DFT results

At the DFT (r2SCAN) level, monoclinic TaCe2S6 [#14] shows a Ce 5d PDOS at EF (states/eV/Ce atom) of 0.030, a Ce 4f PDOS at EF (states/eV/Ce atom) of 2.88, a Ta 5d PDOS at EF (states/eV/Ta atom) of 0.11 and a S 3p PDOS at EF (states/eV/S atom) of 0.079.
At the WC level, trigonal CrLiTe2 [#164] shows a GH of 26.96 GPa, an E_Hill of 67.12 GPa, an elastic constant C11 of 95.08 GPa, an elastic constant C12 of 31.01 GPa, an elastic constant C13 of 28.46 GPa and an elastic constant C33 of 49.37 GPa.
According to DFT (r2SCAN), trigonal Al2CaGe2O8 [#147] (600 K) has a median free path of the heat carriers of 21 nm, a κ-weighted median phonon speed of 3.2 km s⁻¹ and a median phonon scattering time for heat-carrying modes of 5.2 ps.
At the r²SCAN+SOC level, Co3W2Si Laves phase shows a Co orbital moment for magnetization along the c axis of 0.013 μB and a m_orb(Co) for M ∥ a of 0.025 μB.
According to DFT (r2SCAN), copper dissolved at low concentration in cubic InSc3 (remark: it replaces In) has a solution energy at the solubility limit of 1.00 eV and a solute misfit volume of -10.9 Å³ per solute atom.
According to DFT (PBEsol), ZnSc2GeN4 [I-4] has a lowest zone-center optical phonon frequency (negative if imaginary) of 171.9 cm⁻¹, an orientationally averaged electronic relative permittivity εr,∞ of 6.664, an orientationally averaged refractive index in the long-wavelength limit of 2.582 and a signed birefringence (nε − nω) of -0.006.
At the DFT (r2SCAN) level, orthorhombic MnCrW [#74] shows an EFG Vzz (W) of -4.94 ×10²¹ V/m², a quadrupole asymmetry parameter for tungsten of 0.71, an EFG Vzz (Cr) of 2.06 ×10²¹ V/m², a quadrupole asymmetry parameter for chromium of 0.82, an absolute value of the nuclear quadrupole coupling constant of chromium of 7.48 MHz and a highest nuclear quadrupole resonance frequency of chromium of 4.13 MHz.
At the r²SCAN+rVV10 level, rhombohedral MgY3Sr3S8 [#166] shows a NN Mg–S separation of 2.68 Å, a NN Y–S separation of 2.75 Å and a NN Sr–S separation of 2.93 Å.
According to DFT (r2SCAN), monoclinic ZrCaGe2O7 [#5] (remark: signs depend on the cell's orientation) has a Pockels tensor component r43 of -4.60 pm/V, a Pockels tensor component r41 of 3.71 pm/V, a Pockels tensor component r32 of -1.80 pm/V, a Pockels tensor component r61 of 1.14 pm/V, a Pockels tensor component r52 of 1.09 pm/V and a Pockels tensor component r63 of 0.64 pm/V.
At the r²SCAN+U level, monoclinic HgCu2Rb3F9 [#5] shows an EFG Vzz (Cu) of -23.6 ×10²¹ V/m², a quadrupole asymmetry parameter for copper of 0.54, an absolute value of the nuclear quadrupole coupling constant of copper of 125 MHz and a highest nuclear quadrupole resonance frequency of copper of 65.7 MHz.
At the DFT (r2SCAN) level, monoclinic Al3PtY3 [#12] shows an interband part of Im ε(ω) at a photon energy of 0.5 eV of 59, an interband part of Im ε(ω) at a photon energy of 0.75 eV of 49, an interband part of Im ε(ω) at a photon energy of 1 eV of 34, an interband part of Im ε(ω) at a photon energy of 1.25 eV of 25, an interband part of Im ε(ω) at a photon energy of 1.5 eV of 19 and an interband part of Im ε(ω) at a photon energy of 2 eV of 13.
According to r²SCAN+rVV10, rhombohedral IrPtTe3 [#166] has an optical reflectivity R at 450 nm of 51 %, an optical reflectivity R at 550 nm of 49 %, an optical reflectivity R at 633 nm of 50 % and an optical reflectivity R at 650 nm of 50 %.
According to DFT (r2SCAN), tetragonal RuNi3Y2As4 [#115] has an elastic tensor component C11 of 191 GPa, an elastic tensor component C12 of 109 GPa, an elastic tensor component C13 of 114 GPa, an elastic tensor component C33 of 218 GPa, an elastic tensor component C44 of 65.3 GPa and an elastic tensor component C66 of 46.6 GPa.
According to r²SCAN with HSE06 band edges, a K-on-Ba substitution in tetragonal WCaBa2O6 [#87] (in the growth limit that most favours this defect) has a charge-state +1 formation energy (EF at the VB maximum) of 0.69 eV, a charge-state 0 formation energy (EF at the VB maximum) of 1.13 eV and a charge-state -1 formation energy (EF at the VB maximum) of 2.09 eV.
At the r²SCAN+U+rVV10 level, monoclinic SnMn5Br12 [#12] shows a magnitude of the Mn spin magnetic moment with spin-orbit coupling of 4.57 μB and a total spin magnetic moment with spin-orbit coupling of 5.00 μB per formula unit.
At the DFT (r2SCAN) level, BaSrSi4 [Pnma] shows an absolute value of the nuclear quadrupole coupling constant of strontium of 14.9 MHz and a highest nuclear quadrupole resonance frequency of strontium of 2.44 MHz.